Calculated properties

crystal; symmetry; system; theory; remark; result
Zr3Pd4Bi2Sb2; I-42m, no. 121; free holes; r2SCAN+SOC; The undoped crystal's own electrons and holes change the coefficient by 10 μV/K or more up to 10¹⁸ per cm³ at 600 K and up to 10¹⁹ at 900 K, and the second set's often at heavier doping and lower temperature too. Those values, of which some even have their sign reversed, hang on the gap, and on giving electrons and holes the same relaxation time. HSE06 gives these bands a gap of 0.78 eV; "Seebeck coefficient at 900 K (doping 1e+18 per cm³) -28 μV/K; Seebeck coefficient at 900 K (doping 1e+19 per cm³) 344 μV/K; Seebeck coefficient at 900 K (doping 1e+20 per cm³) 345 μV/K; Seebeck coefficient at 900 K (doping 1e+21 per cm³) 160 μV/K"
LuGa2Ge2; I4/mmm, no. 139; -; LDA; doubtful: it includes the strain energy of another functional's geometry; energy of formation -0.1 eV/atom